Compound & Space group & Theory & Unit cell volume [Å³] & Number of atoms in the cell \\
\hline
TiNiAg & I4mm & SCAN+rVV10 & 85.24 & 6 \\
Sc$_{6}$Sn$_{2}$C & No. 164 & BEEF-vdW & 187.3 & 9 \\